- Ag<sub>2</sub>ZnSiO<sub>4</sub> in No. 82: r2SCAN (e<sub>31</sub>,f²/ε)_max 6.2 GPa